Q: What does r2SCAN give for TaRu$_2$Au [P4/mmm]?
A: The mean Bader charge on tantalum atoms is 1.52 e, the mean Bader charge on ruthenium atoms is -0.33 e and the mean Bader charge on gold atoms is -0.87 e.

Task: estimate the r2SCAN+U result for Rb$_2$KWF$_6$ [Fm$\bar{3}$m].
Answer: mean Bader charge on rubidium atoms 0.92 e, mean Bader charge on potassium atoms 0.88 e, mean Bader charge on tungsten atoms 2.18 e and mean Bader charge on fluorine atoms -0.82 e

Q: What does r2SCAN give for TiPdAl$_2$ [P4/mmm]?
A: The mean Bader charge on titanium atoms is 1.12 e, the mean Bader charge on palladium atoms is -2.08 e and the mean Bader charge on aluminum atoms is 0.48 e.

Task: estimate the r2SCAN+rVV10 result for CdAs$_2$ [P4$_1$2$_1$2].
Answer: mean Bader charge on cadmium atoms 0.54 e and mean Bader charge on arsenic atoms -0.27 e

Q: What does r2SCAN give for Ag5F2 [C2/m]?
A: The mean Bader charge on silver atoms is 0.29 e and the mean Bader charge on fluorine atoms is -0.72 e.

Task: estimate the r2SCAN+rVV10 result for C$_{18}$H$_{20}$CuN$_2$O$_{10}$S$_2$ [P$\bar{1}$].
Answer: mean Bader charge on nitrogen atoms -1.33 e, mean Bader charge on hydrogen atoms 0.16 e, mean Bader charge on copper atoms 1.15 e, mean Bader charge on carbon atoms 0.46 e, mean Bader charge on oxygen atoms -1.25 e and mean Bader charge on sulfur atoms 1.24 e

Task: estimate the r2SCAN+rVV10 result for CsRbMoS$_4$ [P2$_1$/m].
Answer: mean Bader charge on cesium atoms 0.84 e, mean Bader charge on rubidium atoms 0.83 e, mean Bader charge on molybdenum atoms 1.62 e and mean Bader charge on sulfur atoms -0.82 e

Task: estimate the r2SCAN+U result for CoGa$_2$TeO$_8$ [Cmmm].
Answer: mean Bader charge on cobalt atoms 1.72 e, mean Bader charge on gallium atoms 2.06 e, mean Bader charge on tellurium atoms 3.46 e and mean Bader charge on oxygen atoms -1.16 e

Task: estimate the r2SCAN result for IrPtZn$_2$ [P4/mmm].
Answer: mean Bader charge on iridium atoms -0.64 e, mean Bader charge on platinum atoms -0.66 e and mean Bader charge on zinc atoms 0.65 e

Task: estimate the r2SCAN result for ZrAgAu [P-6m2].
Answer: mean Bader charge on zirconium atoms 1.39 e, mean Bader charge on silver atoms -0.43 e and mean Bader charge on gold atoms -0.96 e

Q: What does r2SCAN+U give for Sr2HoMoO6 [P2_1/c]?
A: The mean Bader charge on strontium atoms is 1.62 e, the mean Bader charge on holmium atoms is 2.15 e, the mean Bader charge on molybdenum atoms is 2.67 e and the mean Bader charge on oxygen atoms is -1.34 e.

Q: What does r2SCAN give for PbTiO$_3$ [R$\bar{3}$]?
A: The mean Bader charge on lead atoms is 1.34 e, the mean Bader charge on titanium atoms is 2.35 e and the mean Bader charge on oxygen atoms is -1.23 e.

Task: estimate the r2SCAN result for Zr$_2$Ta$_4$C$_3$P$_3$ [C2/c].
Answer: mean Bader charge on zirconium atoms 1.78 e, mean Bader charge on tantalum atoms 1.68 e, mean Bader charge on carbon atoms -2.02 e and mean Bader charge on phosphorus atoms -1.41 e

Q: What does r2SCAN give for LaNiRh [Imma]?
A: The mean Bader charge on lanthanum atoms is 1.25 e, the mean Bader charge on nickel atoms is -0.39 e and the mean Bader charge on rhodium atoms is -0.86 e.

Q: What does r2SCAN+rVV10 give for Ho$_5$PdBi$_2$ [Pnma]?
A: The mean Bader charge on holmium atoms is 1.25 e, the mean Bader charge on palladium atoms is -2.54 e and the mean Bader charge on bismuth atoms is -1.86 e.

Q: What does r2SCAN give for BaAu$_2$O$_2$ [I4$_1$/amd]?
A: The mean Bader charge on barium atoms is 1.57 e, the mean Bader charge on gold atoms is 0.31 e and the mean Bader charge on oxygen atoms is -1.09 e.

Task: estimate the r2SCAN result for BaLa$_2$Si$_6$ [P6/mmm].
Answer: mean Bader charge on barium atoms 1.11 e, mean Bader charge on lanthanum atoms 1.42 e and mean Bader charge on silicon atoms -0.66 e

Task: estimate the r2SCAN+rVV10 result for BaAu3As3 [Pm-3n].
Answer: mean Bader charge on barium atoms 1.50 e, mean Bader charge on gold atoms -0.49 e and mean Bader charge on arsenic atoms -0.02 e

Task: estimate the r2SCAN result for Na$_2$Ca$_3$PuS$_6$ [C2/m].
Answer: mean Bader charge on sodium atoms 0.86 e, mean Bader charge on calcium atoms 1.52 e, mean Bader charge on plutonium atoms 2.01 e and mean Bader charge on sulfur atoms -1.38 e

Q: What does r2SCAN give for Li$_2$UGeSe$_4$ [P2/m]?
A: The mean Bader charge on lithium atoms is 0.91 e, the mean Bader charge on uranium atoms is 1.95 e, the mean Bader charge on germanium atoms is 0.78 e and the mean Bader charge on selenium atoms is -1.14 e.

Task: estimate the r2SCAN result for SrCaAl4 [F-43m].
Answer: mean Bader charge on strontium atoms 1.19 e, mean Bader charge on calcium atoms 1.28 e and mean Bader charge on aluminum atoms -0.62 e

Q: What does r2SCAN give for TmAgS$_2$ [I4$_1$md]?
A: The mean Bader charge on silver atoms is 0.46 e, the mean Bader charge on thulium atoms is 2.00 e and the mean Bader charge on sulfur atoms is -1.23 e.

Q: What does r2SCAN give for GdRu$_2$Ge$_2$ [I4/mmm]?
A: The mean Bader charge on gadolinium atoms is 1.67 e, the mean Bader charge on ruthenium atoms is -0.64 e and the mean Bader charge on germanium atoms is -0.19 e.

Task: estimate the r2SCAN result for Y$_2$Pt$_4$CuSi$_3$ [P$\bar{4}$m2].
Answer: mean Bader charge on yttrium atoms 1.85 e, mean Bader charge on platinum atoms -1.65 e, mean Bader charge on copper atoms 0.11 e and mean Bader charge on silicon atoms 0.93 e

Task: estimate the r2SCAN result for Ac$_2$PaPuN$_6$ [P2$_1$/c].
Answer: mean Bader charge on actinium atoms 2.11 e, mean Bader charge on protactinium atoms 2.52 e, mean Bader charge on plutonium atoms 2.24 e and mean Bader charge on nitrogen atoms -1.50 e

Task: estimate the r2SCAN result for ScPO$_4$ [Cmcm].
Answer: mean Bader charge on scandium atoms 2.21 e, mean Bader charge on phosphorus atoms 3.89 e and mean Bader charge on oxygen atoms -1.52 e

Q: What does r2SCAN give for AgGa3Al3 [P-1]?
A: The mean Bader charge on silver atoms is -0.74 e, the mean Bader charge on gallium atoms is -0.32 e and the mean Bader charge on aluminum atoms is 0.57 e.

Task: estimate the r2SCAN result for MgAg$_3$ZnAl [Cmcm].
Answer: mean Bader charge on magnesium atoms 1.58 e, mean Bader charge on silver atoms -0.72 e, mean Bader charge on zinc atoms -0.17 e and mean Bader charge on aluminum atoms 0.76 e

Task: estimate the r2SCAN result for Cs$_3$Ca$_2$PbF$_9$ [P$\bar{3}$m1].
Answer: mean Bader charge on cesium atoms 0.91 e, mean Bader charge on calcium atoms 1.67 e, mean Bader charge on lead atoms 1.58 e and mean Bader charge on fluorine atoms -0.85 e

Q: What does r2SCAN give for Be3N2 [Ia-3]?
A: The mean Bader charge on beryllium atoms is 1.72 e and the mean Bader charge on nitrogen atoms is -2.59 e.

Task: estimate the r2SCAN result for K$_2$Pt(PO$_4$)$_2$ [P$\bar{3}$].
Answer: mean Bader charge on potassium atoms 0.88 e, mean Bader charge on platinum atoms 1.85 e, mean Bader charge on phosphorus atoms 3.85 e and mean Bader charge on oxygen atoms -1.41 e

Q: What does r2SCAN give for Pd$_5$AuAl$_3$ [P6$_3$/mcm]?
A: The mean Bader charge on palladium atoms is -0.98 e, the mean Bader charge on gold atoms is -0.52 e and the mean Bader charge on aluminum atoms is 1.81 e.